Computed values

CaPbTi2O6 (space group Pmc21)
functional: r2SCAN+rVV10
unit cell volume (Z = 2): 234.6 Å³
volume per atom: 11.73 Å³

trigonal TaTi₂C₂N (space group P3̄m1)
functional: LDA
cell volume: 59.11 Å³
number of atoms in the cell: 6

monoclinic MoYC (space group C2/m)
functional: r²SCAN
unit-cell volume (12 atoms): 194.0 Å³

hexagonal NbSiC₂ (space group P6₃mc)
functional: PET-OMat-S (machine-learned potential)
volume of the unit cell (Z = 2): 99.70 Å³

monoclinic In₂TlCsCl₄ (space group P2/m)
functional: r²SCAN
unit cell volume (8 atoms): 282.2 Å³

monoclinic U₃AgK₂Se₈ (space group Cm)
functional: r2SCAN+rVV10
unit cell volume: 902.2 Å³
number of atoms in the cell: 28

monoclinic C₁₀H₁₂CuN₄O₄ (space group P2₁/c)
functional: r2SCAN+rVV10
cell volume: 576.6 Å³
number of atoms in the cell: 62

HgSO4·3H2O (space group Cc)
functional: r2SCAN+rVV10
volume of the unit cell (Z = 4): 589.2 Å³

trigonal MoWS₂Te₂ (space group P3m1)
functional: PBE+rVV10L
cell volume V (6 atoms): 128.1 Å³

Hf11Sn2N10 (space group P63/mmc)
functional: r²SCAN
cell volume (Z = 2): 601.7 Å³

δ-tungsten carbide
functional: HSE06+D3
unit-cell volume (2 atoms): 20.10 Å³

cubic TiTa₃C₄ (space group Pm3̄m)
functional: r²SCAN
unit cell volume: 87.40 Å³
number of formula units Z: 1
volume per atom: 10.92 Å³

orthorhombic NiKCsCl₅ (space group Imm2)
functional: GGA-PBEsol
volume of the conventional unit cell (16 atoms): 467.3 Å³
volume per atom: 29.20 Å³

A15 PdV₃
functional: PET-OMAD-S (machine-learned potential)
conventional cell volume: 107.0 Å³
number of formula units Z: 2

rhombohedral ZnNiPdLa (space group R3m)
functional: HSE06
unit cell volume (hexagonal axes, 12 atoms): 233.5 Å³
volume per atom: 19.46 Å³

hexagonal Lu₅Si₃ (space group P6₃/mcm)
functional: PET-MAD (a learned potential that was trained on r2SCAN), at its own relaxed structure and not DFT's
conventional cell volume (16 atoms): 354.4 Å³

rhombohedral YOBr (yttrium oxybromide) (space group R3̄m)
functional: r²SCAN
unit cell volume (hexagonal axes, 18 atoms): 387.9 Å³

rhombohedral LuH₂I (space group R3̄m)
functional: HSE06+D3(BJ)
unit cell volume (hexagonal axes, 24 atoms): 381.3 Å³
volume per atom: 15.89 Å³

trigonal Au₃PdPt₂ (space group P3̄m1)
functional: EAM (force field)
unit cell volume: 191.1 Å³
number of atoms in the cell: 12

tetragonal NiCoAl₂ (space group P4/mmm)
functional: MACE-MPA-0 (machine-learned potential)
conventional cell volume: 47.21 Å³
number of atoms in the cell: 4

cubic In₃AlAs₄ (space group P4̄3m)
functional: PET-MAD-S 1.6 (machine-learned potential)
conventional cell volume: 215.3 Å³
number of formula units Z: 1

AuCu3-type Sn₃Y (space group Pm3̄m)
functional: r²SCAN
unit cell volume: 103.6 Å³
number of atoms in the cell: 4

tetragonal Al₃PdW₆ (space group P4/mmm)
functional: GGA-PBE
unit-cell volume: 156.4 Å³
number of atoms in the cell: 10
volume per atom: 15.64 Å³

monoclinic SnZnNa₂O₄ (space group Pc)
functional: r2SCAN+rVV10
volume of the conventional unit cell (16 atoms): 229.0 Å³

2H-SiC (space group P63mc)
functional: PBEsol+D3
volume of the conventional unit cell: 41.67 Å³
number of formula units Z: 2
volume per atom: 10.42 Å³

NbSi3CGe3 (space group Pmm2)
functional: GGA-PBEsol
cell volume V: 149.9 Å³
number of atoms in the cell: 8

monazite neodymium phosphate
functional: HSE06
unit cell volume (24 atoms): 295.4 Å³

cubic BeMgRb₂F₆ (space group Fm3̄m)
functional: r2SCAN0
unit cell volume (Z = 4): 473.6 Å³

KMnFeO4 (space group Pc)
functional: r2SCAN+U
volume of the unit cell: 191.4 Å³
number of atoms in the cell: 14

monoclinic Cs₂Te₅ (space group C2/m)
functional: GGA-PBEsol
conventional cell volume: 562.8 Å³
number of formula units Z: 2
volume per atom: 40.20 Å³

La4Ge3 (space group I-43d)
functional: GGA-PBE
conventional cell volume: 826.6 Å³
number of atoms in the cell: 28
volume per atom: 29.52 Å³

MgMnNi2N (space group P4/mmm)
functional: vdW-DF2
unit cell volume (Z = 1): 60.69 Å³
volume per atom: 12.14 Å³